Computed values

Calculations on Zr3PdPt2Zn3In3 [Imm2] with r²SCAN yield a largest Zn–ligand distance in the first coordination shell of 3.377 Å.